tetragonal palladium(II) oxide; PBEsol+DMFT at 600 K; magnetic ions' share of the states at the poorer edge of the gap by DMFT, taken as 0 if there is no gap or a wide band sets it 0.00 %
BaFeRuGe$_{2}$ (No. 119), double counting: fixed, bands: r2scan, kelvin: 600; r2SCAN+DMFT at 600 K with a fixed double counting; magnetic ions' share of the states at the poorer edge of the gap by DMFT, taken as 0 if there is no gap or a wide band sets it 0.00 %